DFT results

Q: What does r2SCAN+U give for SrW2O6 (No. 12)?
A: The highest mode slope is 2.9 cm-1/GPa, the highest mode Gruneisen parameter is 0.32, the least Gruneisen parameter of modes from 50 cm-1 is -0.26 and the bulk modulus is 86 GPa.

Q: What does PBEsol give for MgCdO2 (R3m) (at 8 GPa)?
A: The calculated band gap is 0.73 eV.

Q: What does r2SCAN give for Pt4Mn5 (I4/mmm) (on the lattice of Pt4Ni5)?
A: The density of states within about 0.2 eV of the Fermi level is 0.596 states/eV per atom, the spin polarisation near the Fermi level is 19.15 % and the largest spin moment on one atom is 3.666 μB.

Q: What does r2SCAN+rVV10 give for Cs2AgPdBr5 (No. 123)?
A: The electrons per atom (filled shells, Cs 5p) is 6.0, the band centre from the valence band top (filled shells, Cs 5p) is -7.34 eV, the electrons per atom (filled shells, Ag 4d) is 9.8, the band centre from the valence band top (filled shells, Ag 4d) is -2.95 eV, the electrons per atom (filled shells, Pd 4d) is 9.0 and the band centre from the valence band top (filled shells, Pd 4d) is -1.72 eV.

Q: What does Tersoff (force field) give for Ge5Si3 (No. 8) ((010) plane strained biaxially by -1%)?
A: The lowest optical phonon at the zone centre (negative if imaginary) is 119.7 cm⁻¹.

Q: What does r2SCAN give for InGa2Se2 (No. 160) (remark: without LO-TO splitting)?
A: The highest zone-center phonon is 174 cm⁻¹.

Q: What does r2SCAN give for Y2RuPd (P4/mmm)?
A: The colour CIELAB (L*) is 77, the colour CIELAB (a*) is -1, the colour CIELAB (b*) is 7 and the colour CIELAB (C*) is 7.

Q: What does r2SCAN+rVV10 give for C6H5Cl3Se (No. 2)?
A: The calculated least direct gap is 2.35 eV.

Task: estimate the r2SCAN+rVV10 result for Y6Rh2Te3S (No. 12).
Answer: states at Fermi level with spin-orbit coupling 0.52 per eV per atom

Q: What does r2SCAN with HSE06 band edges give for the copper interstitial in 4H-Ge (No. 194)?
A: The transition level above valence band (+1/0) is 0.56 eV and the transition level below conduction band (+1/0) is 0.01 eV.
Measurements on Ge (Fd-3m) find a defect level above the valence band of 0.23 eV (single crystal, for Cu, interstitial, deep donor, DLTS) and a defect level above the valence band of 0.23 eV (for Cu, interstitial Cu, deep donor, level H3, p-type, DLTS).

Task: estimate the r2SCAN + spin-orbit coupling result for Hg3CdTe4 (Pmn21) (remark: The undoped crystal's own electrons and holes change the coefficient by 10 μV/K or more up to 10¹⁹ per cm³ at 300 K, up to 10¹⁹ at 600 K and up to 10²⁰ at 900 K, and the second set's often at heavier doping and lower temperature too. Those values, of which some even have their sign reversed, hang on the gap, and on giving electrons and holes the same relaxation time. r2SCAN can close a real gap).
Answer: undoped conductivity over relaxation time (a, 300 K) 0.52 ×10¹⁸ per Ω m s, undoped conductivity over relaxation time (a, 600 K) 1.4 ×10¹⁸ per Ω m s, undoped conductivity over relaxation time (a, 900 K) 2.4 ×10¹⁸ per Ω m s, undoped conductivity over relaxation time (b, 300 K) 0.51 ×10¹⁸ per Ω m s, undoped conductivity over relaxation time (b, 600 K) 1.3 ×10¹⁸ per Ω m s and undoped conductivity over relaxation time (b, 900 K) 2.4 ×10¹⁸ per Ω m s

Q: What does HSE06 give for the (01-18) surface of SrAl2O(BO3)2 (No. 167) (terminated by O over Al, from the bulk band edges)?
A: The surface electron affinity is 1.86 eV.

Q: What does r2SCAN+rVV10 give for Ba11Bi10 (Immm)?
A: The mean energy of a set of vacancies is 0.83 eV.

Task: estimate the PBEsol result for Ru2RhCo4Ni (P4/mmm).
Answer: elastic constant C11 378.1 GPa, elastic constant C12 156.5 GPa, elastic constant C13 210.7 GPa, elastic constant C33 404.0 GPa, elastic constant C44 203.1 GPa and Poisson's ratio (Hill average) 0.259

Task: estimate the r2SCAN result for K3VO(CO3)(O2)2 (Cm).
Answer: vibrational free energy (50 K) 76 meV/atom, vibrational free energy (100 K) 74 meV/atom, vibrational free energy (200 K) 61 meV/atom, vibrational free energy (298 K) 41 meV/atom, vibrational free energy (600 K) -56 meV/atom and vibrational free energy (1000 K) -237 meV/atom

Task: estimate the HSE06 result for Bi vacancy in BiInO3 (Pnma) (remark: further charges may be stable; The perfect crystal gains by a distortion that a defect or a carrier set off in another calculation, so it is probably unstable at 0 K, and these numbers are for the undistorted form).
Answer: transition level above valence band (+1/-1) 0.76 eV, transition level below conduction band (+1/-1) 2.93 eV, transition level above valence band (-1/-3) 0.86 eV and transition level below conduction band (-1/-3) 2.83 eV

Task: estimate the r2SCAN result for Zr6ON2 (No. 58).
Answer: interband ε2 (0.5 eV) 50, interband ε2 (0.75 eV) 30, interband ε2 (1 eV) 28, interband ε2 (1.25 eV) 21, interband ε2 (1.5 eV) 20 and interband ε2 (2 eV) 15

Task: estimate the r2SCAN result for ZrCu2Zn (No. 225).
Answer: unscreened plasma energy of free electrons 4.47 eV, lowest plasmon 14.70 eV, plasmonic quality −ε1/ε2 at 633 nm 0.19, sunlight absorbed by an opaque piece 48 %, daylight through a 10 nm film 40 % and mean interband ε2 from 800 to 2500 nm 28

Task: estimate the r2SCAN + spin-orbit coupling result for mobile holes (h⁺) in NaCl-type TmP (remark: The undoped crystal's own electrons and holes change the coefficient by 10 μV/K or more up to 10²¹ per cm³ at 300 K, up to 10²¹ at 600 K and up to 10²¹ at 900 K, and the second set's often at heavier doping and lower temperature too. Those values, of which some even have their sign reversed, hang on the overlap, and on giving electrons and holes the same relaxation time. r2SCAN can close a real gap. In the DFT code and without spin-orbit coupling, HSE06 gives these bands no gap).
Answer: Seebeck coefficient at 300 K (doping 1e+18 per cm³) -5 μV/K, Seebeck coefficient at 300 K (doping 1e+19 per cm³) -5 μV/K, Seebeck coefficient at 300 K (doping 1e+20 per cm³) -4 μV/K and Seebeck coefficient at 300 K (doping 1e+21 per cm³) 8 μV/K

Q: What does r2SCAN+rVV10 give for coccinite (HgI2)?
A: The rms displacement along one axis at 298 K (Hg) is 0.213 Å and the rms displacement along one axis at 298 K (I) is 0.203 Å.

Task: estimate the r2SCAN result for Sr2ZnSi2O7 (P-421m).
Answer: gap slope with pressure 42.5 meV/GPa, calculated gap slope with log volume -4.15 eV, calculated least direct gap slope with log volume -4.35 eV and hydrostatic bulk modulus 97.6 GPa

Task: estimate the r2SCAN+rVV10 result for CsPuGeSe3 (No. 11).
Answer: effective density of valence states at 300 K 3.3e+20 per cm³, distance to the next valence band of its spin 0.00 eV and distance to the valence top of the other spin 0.71 eV

Task: estimate the r2SCAN+rVV10 result for KBiP2Se6 (No. 4) (remark: without LO-TO splitting).
Answer: highest zone-center phonon 513 cm⁻¹

Q: What does r2SCAN+rVV10 with HSE06 band edges give for F-43m GaAs(111)B on Fddd RuGa2(001)?
A: The valence offset (film less substrate) is -0.79 eV and the conduction offset (film less substrate) is -0.07 eV.